r2SCAN meta-GGA run on fluorite-type PtAl2 (Fm-3m) (remark: without LO-TO splitting) finished: highest zone-center phonon frequency = 298 cm-1
r2SCAN meta-GGA run on rhombohedral Tl3Sr4Li (R-3m) finished: sizes of spin moments (with spin-orbit coupling, Li) = 0.14 μB, sizes of spin moments (with spin-orbit coupling, Tl) = 0.12 μB, net spin moment (with spin-orbit coupling) = 0.06 μB per formula unit
r²SCAN+rVV10 run on triclinic Cu(C3H4O3N)2·2H2O (P-1) finished: field gradient Vzz (N) = -8.46 ×10²¹ V/m², field gradient's asymmetry (N) = 0.84, quadrupole coupling size (N) = 4.18 MHz, highest NQR line (N) = 4.01 MHz, field gradient Vzz (Cu) = -15.9 ×10²¹ V/m², field gradient's asymmetry (Cu) = 0.29
DFT (PBEsol) run on WAl2Cu (P4/mmm) finished: elastic constant C33 = 202.2 GPa, elastic constant C44 = 69.42 GPa, Poisson's ratio (Hill average) = 0.342, longitudinal speed of sound in a polycrystal = 5.207 km/s, transverse speed of sound in a polycrystal = 2.550 km/s, elastic Debye temperature = 353.3 K
r²SCAN with HSE06 band edges run on Pt/β-Ga2O3 (010) interface (remark: this method failed its lab check) finished: electron barrier = 1.57 eV, hole barrier = 2.62 eV; vs experimental value: Pt on Ga2O3 (β): Schottky barrier for electrons 1.01 eV (single crystal, (-201) face, Richardson plot)
r²SCAN+U+rVV10 shifted to the HSE06 gap run on orthorhombic trivanadium heptaoxide (Pmmn) finished: computed onset above band gap = 0.24 eV, onset of direct absorption at 10 per μm = 2.43 eV, direct absorption at 589 nm = 0.00 per μm, efficiency of an ideal solar cell 0.5 μm thick by direct absorption = 10.3 %
r²SCAN with HSE06 band edges run on monoclinic Ba3NF3 (P21/m), point defect Va_F, site multiplicity 2, Wyckoff letter e, coordinates 0.65 0.25 0.61 (remark: further charges may be stable) finished: transition level above valence band (+1/0) = 1.32 eV, transition level below conduction band (+1/0) = 0.96 eV
HSEsol run on BaCdSe2 (Pnma) finished: volume = 29.1 Å³/atom
DFT (PBEsol) run on Ba2CrVSO5 (I4mm), on the lattice of Ba2CrNbSO5 finished: lowest optical phonon at the zone centre (negative if imaginary) = -261.2 cm⁻¹
r2SCAN meta-GGA run on monoclinic ScAs3Se6 (C2/c) finished: formation energy = -0.59 eV/atom
r²SCAN+rVV10 run on hexagonal AuRbCl2 (P63/mmc) finished: mean electron effective mass = 0.75 m_e
phonons alone in r²SCAN, at 300 K run on orthorhombic Hg2Mg5Pr (Immm) finished: mean free path of electrons at 300 K in r2SCAN = 11.5 nm